DFT (r2SCAN) predicts that the (110) surface of Y4Pd3Ga16 in P4/mmm has a surface energy γ of 1.06 J/m2.

AM05 predicts that CaRuP(100) surface in No. 129 (12.1 Å film) (remark: doubtful: it includes the strain energy of another functional's geometry) has a surface energy γ of 1.42 J/m2.

DFT (r2SCAN) gives ThRu2Ge2(001) surface in No. 139 a surface energy γ of 1.35 J/m2.

DFT (r2SCAN) predicts that a (110)-oriented surface of PbGaO(BO3) in No. 62 has a surface energy γ of 0.85 J/m2.

r2SCAN+rVV10 gives La6BiS4(010) surface in No. 63 a surface energy γ of 1.13 J/m2.

DFT (PBEsol) predicts that RbK2SnSb3(010) surface in No. 8 (6.5 Å film) has a surface energy γ of 0.30 J/m2.

DFT (r2SCAN) gives the (001) surface of ScPt5Si in P4/mmm a surface energy γ of 1.97 J/m2.

PET-MAD-S 1.6 (machine-learned potential) gives the (010) surface of Sr2Pt2InSn3 in Cm (8.9 Å film) a surface energy γ of 0.92 J/m2.

DFT (r2SCAN) gives La2InO2(001) surface in No. 139 a surface energy γ of 0.83 J/m2.

DFT (r2SCAN) gives TaW2Si6(100) surface in No. 21 a surface energy γ of 2.08 J/m2.

DFT (r2SCAN) gives the (0001) surface of CsSc2ThAsTe3 in P-3m1 a surface energy γ of 0.34 J/m2.

r2SCAN+rVV10 gives W8Cr(110) surface in No. 139 (13.2 Å film) a surface energy γ of 3.85 J/m2.